First-principles data

Task: estimate the hybrid DFT (HSE06) result for Zr4C3O (No. 221).
Answer: calculated band gap 0.00 eV

Q: What does hybrid DFT (HSE06) give for BaSrDySbO6 (No. 216) (remark: 4f levels left out)?
A: The calculated band gap is 5.52 eV.

Task: estimate the hybrid DFT (HSE06) result for Y3BiO7 (No. 63).
Answer: calculated band gap 2.88 eV

Q: What does hybrid DFT (HSE06) give for zinc-blende MgSe (F-43m) (-2.4% biaxial strain in the (111) plane)?
A: The calculated band gap is 3.66 eV.
In the lab, unstrained MgSe (zinc blende, F-43m) shows a band gap of 4.05 eV (300 K).